First-principles data

crystal; space group; functional; reflectance (λ = 450 nm) [%]; reflectance (λ = 550 nm) [%]; reflectance (λ = 633 nm) [%]; reflectance (λ = 650 nm) [%]
Pr2Ir3Ge5; Ibam; r²SCAN; 43; 42; 44; 44
BiGa₅; Cmmm, No. 65; r²SCAN; 82; 82; 86; 86
TaZr₃Se₈; R-3m, No. 166; r2SCAN+rVV10; 28; 44; 45; 45
Y2SbP; R-3m; r2SCAN+rVV10; 34; 33; 35; 36
AgCu₂Sr₂; Immm, No. 71; r²SCAN; 52; 60; 63; 63
CrV₆Si; Pm-3, No. 200; r²SCAN; 57; 63; 62; 63
AlGaMg₂; P2₁/m, No. 11; r²SCAN; 75; 70; 65; 65
Zn₂YCa; Fm-3m, No. 225; r²SCAN; 52; 48; 44; 44
PdNi₂Ge₂; Immm, No. 71; r²SCAN; 44; 50; 54; 55
Al₃CuPt₄Ca₂; P-4m2, No. 115; r²SCAN; 52; 63; 63; 64
Pd₄BaSi₄; I4/m, No. 87; r²SCAN; 54; 51; 48; 47
Zn₃Pd₂Hf₂; C2/m, No. 12; r²SCAN; 48; 52; 58; 59
AuAgScCa; P4mm, No. 99; r²SCAN; 39; 48; 58; 58
Rh₄ZrMg₂Ge; P4/mmm, No. 123; r²SCAN; 51; 53; 53; 51
Zn₄Ag₈Sc; I4/mmm, No. 139; r²SCAN; 63; 72; 72; 74
Al₂AgPd; P4/mmm, No. 123; r²SCAN; 57; 58; 56; 55
La2Y2Ag; I4/mmm; r²SCAN; 64; 58; 58; 58
PdHf₂; I4/mmm, No. 139; r²SCAN; 54; 55; 63; 62
Ir₂LaAs₂; P4/nmm, No. 129; r²SCAN; 43; 46; 48; 47
GaCuMgSc; F-43m, No. 216; r²SCAN; 39; 42; 51; 54
1T-TiSe₂; -; r2SCAN+rVV10; 30; 34; 50; 51
SnAuSe₄; C2/m, No. 12; r2SCAN+rVV10; 50; 56; 59; 59
CeFe2P2; I4/mmm; r²SCAN; 43; 51; 54; 54
MoPt14Zn; P4/mmm; r²SCAN; 72; 75; 76; 76